DFT results

compound, symmetry, method, computed electronic band gap [eV]
NaHgAs, P4/nmm, HSE, 0.0